Simulation summary

crystal; symmetry; theory; result
RbKNpBr₆; P3̄1c, trigonal; r²SCAN+U; "modulus of the Np atomic spin moment with SO coupling 2.84 μB; spin contribution to the total magnetic moment with SOC 2.88 μB per formula unit"
Hf₂CrIr; P4/mmm, tetragonal; DFT (r2SCAN); "modulus of the Cr atomic spin moment with SO coupling 1.48 μB; spin contribution to the total magnetic moment with SOC 1.08 μB per formula unit"
HfFe; Pm-3m; DFT (r2SCAN); modulus of the Fe atomic spin moment with SO coupling 0.90 μB
PtAu(SO4)2; C2/m; DFT (r2SCAN); modulus of the Pt atomic spin moment with SO coupling 0.51 μB
wurtz-stannite Ag₂MnSnS₄; -; DFT (r2SCAN); modulus of the Mn atomic spin moment with SO coupling 4.18 μB
K₃Pu₂ZrS₆; C2/m, monoclinic; r²SCAN+rVV10; "modulus of the Pu atomic spin moment with SO coupling 4.67 μB; modulus of the Zr atomic spin moment with SO coupling 0.27 μB; spin contribution to the total magnetic moment with SOC 10.68 μB per formula unit"
FeIr₂; C2/m, monoclinic; DFT (r2SCAN); modulus of the Fe atomic spin moment with SO coupling 3.09 μB
KTlNiCl₆; P3̄1c, trigonal; r²SCAN+U+rVV10; "modulus of the Ni atomic spin moment with SO coupling 1.69 μB; spin contribution to the total magnetic moment with SOC 2.00 μB per formula unit"
NaYPaS₄; Imma, orthorhombic; r²SCAN+rVV10; "modulus of the Pa atomic spin moment with SO coupling 0.84 μB; spin contribution to the total magnetic moment with SOC 0.93 μB per formula unit"
YUC2; R-3m; DFT (r2SCAN); modulus of the U atomic spin moment with SO coupling 0.74 μB
EuBi2; I41/amd; r²SCAN+rVV10; modulus of the Eu atomic spin moment with SO coupling 6.84 μB
Cu2SbF8; C2/m; DFT (r2SCAN); "modulus of the Cu atomic spin moment with SO coupling 0.43 μB; spin contribution to the total magnetic moment with SOC 0.99 μB per formula unit"
URu₆P₄; P6̄m2, hexagonal; DFT (r2SCAN); "modulus of the U atomic spin moment with SO coupling 1.57 μB; spin contribution to the total magnetic moment with SOC 1.63 μB per formula unit"
B2 YbIr; -; DFT (r2SCAN); "modulus of the Yb atomic spin moment with SO coupling 0.43 μB; spin contribution to the total magnetic moment with SOC 0.48 μB per formula unit"
Co₂Pd₅Pt₅; C2/m, monoclinic; DFT (r2SCAN); "modulus of the Co atomic spin moment with SO coupling 2.30 μB; modulus of the Pd atomic spin moment with SO coupling 0.26 μB; modulus of the Pt atomic spin moment with SO coupling 0.31 μB; spin contribution to the total magnetic moment with SOC 7.12 μB per formula unit"
BiAm3O3; C2/m; DFT (r2SCAN); "modulus of the Bi atomic spin moment with SO coupling 0.18 μB; spin contribution to the total magnetic moment with SOC 18.08 μB per formula unit"
Ti₂NiIr₂AgAl₂; P4̄m2, tetragonal; DFT (r2SCAN); modulus of the Ni atomic spin moment with SO coupling 0.75 μB
Tl2AgCeCl6; P21/c; r²SCAN+U; "modulus of the Ce atomic spin moment with SO coupling 0.98 μB; spin contribution to the total magnetic moment with SOC 0.99 μB per formula unit"
Co₄Ni₁₅Ir; P4/mmm, tetragonal; DFT (r2SCAN); "modulus of the Co atomic spin moment with SO coupling 2.03 μB; modulus of the Ir atomic spin moment with SO coupling 0.68 μB; spin contribution to the total magnetic moment with SOC 19.33 μB per formula unit"
NiPt₄Au; P4/mmm, tetragonal; DFT (r2SCAN); "modulus of the Ni atomic spin moment with SO coupling 1.04 μB; spin contribution to the total magnetic moment with SOC 1.79 μB per formula unit"
Tl2AgZnF6; I4/mmm; DFT (r2SCAN); modulus of the Ag atomic spin moment with SO coupling 0.53 μB
Np₂N₃; Ia3̄, cubic; DFT (r2SCAN); "modulus of the N atomic spin moment with SO coupling 0.18 μB; spin contribution to the total magnetic moment with SOC 4.72 μB per formula unit"
Hf₂ZrCo₂; P4/mbm, tetragonal; DFT (r2SCAN); modulus of the Co atomic spin moment with SO coupling 1.07 μB
Li3CePa2Se6; C2/m; DFT (r2SCAN); "modulus of the Ce atomic spin moment with SO coupling 1.16 μB; modulus of the Pa atomic spin moment with SO coupling 1.14 μB"